DFT results

With r2SCAN, we obtain for SrAuGe in No. 187 a CIE L* of 76, a color coordinate a* of -4, a b* of -2 and a C* of 4.